DFT results

CoPd2Sb8 in P-1
functional: r2SCAN
unit cell volume: 259.7 Å³
number of atoms in the cell: 11
volume per atom: 23.61 Å³

SnPbSi6 in R3m
functional: optB88-vdW
volume of the unit cell (hexagonal axes): 583.4 Å³
number of atoms in the cell: 24
volume per atom: 24.31 Å³

tetragonal MgCu2TiSe4 in I-4, tetragonal
functional: r2SCAN
cell volume V: 365.2 Å³
number of atoms in the cell: 16

K3CdB5O10 in P21/c
functional: LDA
remark: it relaxed far from the starting structure
volume of the conventional unit cell (76 atoms): 961.4 Å³
volume per atom: 12.65 Å³

monoclinic lithium dysprosium double tungstate in P2/c, monoclinic
functional: HSE06
volume of the conventional unit cell (24 atoms): 293.8 Å³

hexagonal TaW3C4 in P-6m2, hexagonal
functional: r2SCAN
unit cell volume: 85.28 Å³
number of atoms in the cell: 8

BiVCl6 in R-3
functional: PBEsol
volume of the conventional unit cell (hexagonal axes): 578.4 Å³
number of formula units Z: 3

monoclinic Ge2SiN4 in P21/m, monoclinic
functional: MACE-MPA-0 (machine-learned potential)
unit cell volume: 167.0 Å³
number of atoms in the cell: 14

orthorhombic Cr3B4 in Immm, orthorhombic
functional: r2SCAN
cell volume V: 114.8 Å³
number of formula units Z: 2
volume per atom: 8.200 Å³

hexagonal AcCu in P63/mmc, hexagonal
functional: r2SCAN+rVV10
volume of the conventional unit cell (Z = 4): 239.4 Å³

rhombohedral SnCd3SSe3 in R3m, rhombohedral
functional: PBEsol+D3(BJ)
unit cell volume (hexagonal axes): 522.6 Å³
number of atoms in the cell: 24
volume per atom: 21.77 Å³

hexagonal U5Mo in P6mm, hexagonal
functional: r2SCAN+rVV10
unit-cell volume: 114.5 Å³
number of formula units Z: 1
volume per atom: 19.09 Å³

rhombohedral AgI2 in R-3m, rhombohedral
functional: r2SCAN+rVV10
volume of the conventional unit cell (hexagonal axes): 715.0 Å³
number of formula units Z: 6
volume per atom: 39.72 Å³

hexagonal YZn3Al2 in P6/mmm, hexagonal
functional: r2SCAN+SOC
unit cell volume: 103.8 Å³
number of formula units Z: 1

NpAsS in P21/m
functional: r2SCAN
conventional cell volume: 131.4 Å³
number of formula units Z: 2
volume per atom: 21.90 Å³

orthorhombic MgYZn2In in F222, orthorhombic
functional: rev-vdW-DF2
cell volume V: 415.5 Å³
number of formula units Z: 4